Boltzmann equation in PET-MAD, on a structure that the potential relaxed and DFT didn't predicts that HfSnO4 (Cmmm) (temperature: 300, grain: 20) has an average κ$_L$ at 300 K (MLIP, BTE) of 31.91 W m⁻¹ K⁻¹, a phonon thermal conductivity in the direction of highest conductivity at 300 K from Boltzmann transport calculations with an ML potential of 44.49 W m⁻¹ K⁻¹, a lowest directional lattice thermal conductivity at 300 K from the Boltzmann transport equation with a machine-learning interatomic potential of 24.69 W m⁻¹ K⁻¹, a ratio of largest to smallest principal lattice thermal conductivity at 300 K from the phonon Boltzmann equation with a machine-learnt potential of 1.80, an isotropic average of κ$_l$ at 300 K in the absence of isotopic disorder (MLFF-based Boltzmann transport calculation) of 32.56 W m⁻¹ K⁻¹ and a MLIP-predicted mean relative line width of the phonon modes at 300 K from the Peierls-Boltzmann equation of 1.00 %.
Boltzmann equation in PET-MAD, on a structure that the potential relaxed and DFT didn't gives NaCaBi (P6$_3$/mmc, hexagonal) (temperature: 300) an average κ$_L$ at 300 K (MLIP, BTE) of 1.16 W m⁻¹ K⁻¹, a phonon thermal conductivity in the direction of highest conductivity at 300 K from Boltzmann transport calculations with an ML potential of 1.56 W m⁻¹ K⁻¹, a lowest directional lattice thermal conductivity at 300 K from the Boltzmann transport equation with a machine-learning interatomic potential of 0.96 W m⁻¹ K⁻¹, a ratio of largest to smallest principal lattice thermal conductivity at 300 K from the phonon Boltzmann equation with a machine-learnt potential of 1.62, an isotropic average of κ$_l$ at 300 K in the absence of isotopic disorder (MLFF-based Boltzmann transport calculation) of 1.16 W m⁻¹ K⁻¹ and a MLIP-predicted mean relative line width of the phonon modes at 300 K from the Peierls-Boltzmann equation of 5.10 %.
Boltzmann equation in PET-MAD, on a structure that the potential relaxed and DFT didn't gives Na$_4$WO$_5$ (P$\bar{1}$, triclinic) (temperature: 300) an average κ$_L$ at 300 K (MLIP, BTE) of 2.03 W m⁻¹ K⁻¹, an isotropic average of κ$_l$ at 300 K in the absence of isotopic disorder (MLFF-based Boltzmann transport calculation) of 2.04 W m⁻¹ K⁻¹, a MLIP-predicted mean relative line width of the phonon modes at 300 K from the Peierls-Boltzmann equation of 4.78 %, an off-diagonal share of the lattice thermal conductivity at 300 K in an MLIP-based BTE calculation of 22.01 %, a 4ph share of the total scattering rate of heat-carrying phonons at 300 K (phonon BTE with an ML potential) of 10.5 % and a Λ at κ$_{cum}$/κ$_L$ = 0.5 (MLP-based phonon BTE, 300 K) of 11.4 nm.
Boltzmann equation in PET-MAD, on a structure that the potential relaxed and DFT didn't predicts that LaRhO$_3$ (Cmcm, orthorhombic) (temperature: 300) has an average κ$_L$ at 300 K (MLIP, BTE) of 17.96 W m⁻¹ K⁻¹, a phonon thermal conductivity in the direction of highest conductivity at 300 K from Boltzmann transport calculations with an ML potential of 24.17 W m⁻¹ K⁻¹, a lowest directional lattice thermal conductivity at 300 K from the Boltzmann transport equation with a machine-learning interatomic potential of 12.16 W m⁻¹ K⁻¹, a ratio of largest to smallest principal lattice thermal conductivity at 300 K from the phonon Boltzmann equation with a machine-learnt potential of 1.99, an isotropic average of κ$_l$ at 300 K in the absence of isotopic disorder (MLFF-based Boltzmann transport calculation) of 17.98 W m⁻¹ K⁻¹ and a MLIP-predicted mean relative line width of the phonon modes at 300 K from the Peierls-Boltzmann equation of 1.03 %. When LaRhO3 (GdFeO3 type, Pnma) is measured, the thermal conductivity is 1.5 W/(m K) (polycrystal, 300 K).